Computed values

## La3SiN4F [Pnma]
r²SCAN with the gap of HSE06, with independent particles results
film's extinction coefficient k at 365 nm: 0.02
film's refractive index n at 365 nm: 2.91

## PbSc₂Te [R3̄m, #166]
r²SCAN+rVV10, with independent particles results
film's extinction coefficient k at 365 nm: 2.15
film's refractive index n at 365 nm: 2.56

## VCaO₂ [R3̄m, #166]
r²SCAN+U with the gap of HSE06, with independent particles results
film's extinction coefficient k at 365 nm: 0.03
film's refractive index n at 365 nm: 2.48

## AuBaSi [P2₁3, #198]
r²SCAN, with independent particles results
film's extinction coefficient k at 365 nm: 2.67
film's refractive index n at 365 nm: 2.04

## Ga₆MnMg₂ [R3̄m, #166]
r²SCAN, with independent particles results
film's extinction coefficient k at 365 nm: 4.14
film's refractive index n at 365 nm: 2.01

## CoTaSi [Pnma, #62]
r²SCAN, with independent particles results
film's extinction coefficient k at 365 nm: 2.49
film's refractive index n at 365 nm: 2.78

## Ruddlesden-Popper RuBa₂O₄
r²SCAN, with independent particles results
film's extinction coefficient k at 365 nm: 0.73
film's refractive index n at 365 nm: 2.28

## Ni₂Fe₅ [I4/mmm, #139]
r²SCAN, with independent particles results
film's extinction coefficient k at 365 nm: 2.90
film's refractive index n at 365 nm: 2.36

## BiPdBa [P6̄m2, #187]
r²SCAN, with independent particles results
film's extinction coefficient k at 365 nm: 1.57
film's refractive index n at 365 nm: 2.66

## AuRhLa₂ [P2₁/m, #11]
r²SCAN, with independent particles results
film's extinction coefficient k at 365 nm: 2.82
film's refractive index n at 365 nm: 2.17

## Zn₃Pt₆Sr₂ [R3̄c, #167]
r²SCAN, with independent particles results
film's extinction coefficient k at 365 nm: 2.62
film's refractive index n at 365 nm: 2.31